Computed values

Compound & Symmetry & System & Method & Result \\
\hline
Pna21 BiInO3(100) on P4/nmm CaHBr(001), fit 2 & - & - & r2SCAN+rVV10 with HSE06 band edges & band offset VBM(film) − VBM(substrate) 0.669 eV; band offset CBM(film) − CBM(substrate) -0.646 eV \\
BiNi2BP2O10 & P21/m & at 600 K & r2SCAN+U & phonon thermal conductivity (κ$_{ph}$) 1.9 W/(m K); k$_{L}$ (no isotope scattering) 1.9 W/(m K); κ$_{lat}$ (grain size 100 nm) 1.6 W/(m K); lattice thermal diffusivity 0.57 mm²/s; heat capacity at constant volume (C$_{v}$) 3.32 MJ/(m³ K); anharmonic phonon line width in % of frequency (heat-capacity-weighted average) 4.6 \\
tetragonal Mg1 Pt1 & P4/mmm, #123 & - & r2SCAN meta-GGA & ρ × λ (worst axis) 16.3 ×10⁻¹⁶ Ω m² \\
Bi24ReTe23Se24 & P1 & - & r2SCAN+rVV10 & highest magnetic moment on any atom 1.41 μ_B; saturation magnetization 0.00 T; abs(P(E$_{F}$)) 0.00 %; E(lowest non-FM order) − E(FM) -2 meV per magnetic atom \\